When Lu3CuC4 (Immm) is calculated with r²SCAN, the unit cell volume is 206.2 Å³ and the number of formula units Z is 2.
When Y2Ir5B4 (P4/mmm) is calculated with r²SCAN, the unit cell volume (11 atoms) is 153.3 Å³.